Calculations on Au8GeSb2 [C2/m] with r2SCAN yield a reflectance (450 nm) of 70 %, a reflectance (550 nm) of 75 %, a reflectance (633 nm) of 75 % and a reflectance (650 nm) of 75 %.
Calculations on Al incorporated on the Hg sublattice (Al_{Hg}) (site 4 of 4) in Hg7STe6 [I-4m2] (on 1 of 14 sublattice sites) with r2SCAN yield a lattice constant a of 4.595 Å, a lattice constant c of 44.97 Å, a mean distance from the doped site to its 4 nearest neighbours of 2.657 Å and a change in volume per atom of -0.384 %.
With HSE06, we obtain for SnICl [Pnma] a calculated band gap of 3.15 eV.
With r2SCAN, we obtain for the Au3Mn/a-HfO2 interface (remark: a learned potential made the glass; this method failed a lab check: effective work function on HfO₂) an effective work function of 4.63 eV.
With r2SCAN, we obtain for SmCoGa4 [Cmcm] a formation energy of -0.49 eV/atom.
With r2SCAN, we obtain for Ni5RuZn6 [Cmmm] an interband ε2 (0.5 eV) of 53, an interband ε2 (0.75 eV) of 47, an interband ε2 (1 eV) of 34, an interband ε2 (1.25 eV) of 30, an interband ε2 (1.5 eV) of 26 and an interband ε2 (2 eV) of 18.
Calculations on a nanosheet of Sb2S2Te [R3m] (layer number N = 1) with rVV10 yield a cleavage energy of 0.45 J/m2.
With r2SCAN, we obtain for InPdTi2 [P4/mmm] a states at the Fermi level of 0.49 per eV per atom.